First-principles data

| formula | space group | case | method | remark | net magnetic moment [μB per atom] |
|---|---|---|---|---|---|
| magnesium vanadium bromide MgVBr₆ | R3̄ | +3% biaxial strain in (0001), no Poisson relaxation | DFT (r2SCAN) | - | 0.1 |
| Mn₂Fe₄GeGa | Amm2 | - | optB88-vdW | - | 1.2 |
| intermetallic HfAgSn₂ | Pmma | - | DFT (r2SCAN) | - | 0.0 |
| intermetallic La₂MgAl₂ | P4/mbm | - | DFT (r2SCAN) | - | 0.2 |
| lithium titanium oxide Li₂Ti₄O₉ | P3̄c1 | - | r2SCANh | - | 0.0 |
| Ni₅VO₄(BO₃)₂ | Pmc2₁ | - | r2SCAN+U | - | 0.0 |
| rubidium tin vanadium bromide RbSn₂VBr₈ | P1̄ | - | r2SCAN+U+rVV10 | - | 0.2 |
| Hf2NbC | R-3m | - | DFT (r2SCAN) | - | 0.0 |
| K2SrNp2O7 | I4/mmm | - | DFT (r2SCAN) | - | 0.0 |
| Sc₈ON₇ | Fm3̄m | - | DFT (r2SCAN) | - | 0.0 |
| TlReOBr₄ | C2/m | - | r2SCAN+rVV10 | - | 0.0 |
| potassium gallium oxide KGaO₂ | Pbca | - | DFT (r2SCAN) | - | 0.0 |
| yellow-phase RbSnI₃ | - | - | HSE06+D3 | - | 0.0 |
| intermetallic FeCo₄Cu₃ | Pmmm | - | r2SCAN-L | - | 1.2 |
| USbBi | P4/nmm | +1.2% biaxial strain parallel to (001) | HISS | - | 0.0 |
| Ba₂MnZnO₂SeS | P3m1 | lattice fixed to that of Sr₂MnZnO₂SeS | DFT (PBEsol) | - | 0.6 |
| intermetallic Cr₃Ni₁₂Zn | P4/mmm | - | DFT (r2SCAN) | - | 0.3 |
| Na2MnPuS4 | P2/m | - | DFT (r2SCAN) | - | 0.0 |
| CsMoO₃F | P4̄2₁m | - | r2SCAN+rVV10 | - | 0.0 |
| intermetallic ZrFe₄Be₈ | I4/mmm | - | DFT (r2SCAN) | - | 0.0 |
| yttrium carbide Y₅C | R3̄m | - | DFT (r2SCAN) | - | 0.0 |
| K₂Zn₃SiAs₄ | C222 | - | DFT (r2SCAN) | - | 0.0 |
| intermetallic PdIn | C2/m | - | DFT (r2SCAN) | - | 0.0 |
| Nb7Te6 | P-1 | - | DFT (r2SCAN) | - | 0.0 |
| ZrWO4 | R-3m | - | r2SCAN+U | - | 0.0 |
| ordered BeTe₀.₈S₀.₂ | I4̄ | - | DFT (r2SCAN) | - | 0.0 |
| vanadium iron aluminum carbide V₃FeAl₂C₂ | P3m1 | - | SOGGA | - | 0.2 |
| Gd2AgZn | P4/mmm | (110) surface, 7.6 Å film | HISS | - | 4.0 |
| double perovskite Sr₂YbNbO₆ | - | - | PBE+D3 | - | 0.1 |
| intermetallic La₂Pt₄Al₃ | Cmce | - | DFT (r2SCAN) | - | 0.0 |
| thulium cobalt germanide TmCoGe₂ | Cmcm | - | DFT (r2SCAN) | 4f moments left out | 0.0 |
| barium iridium zinc oxide Ba₂IrZnO₆ | Fm3̄m | -1% biaxial strain parallel to (001) | DFT (r2SCAN) | not the ground state | 0.3 |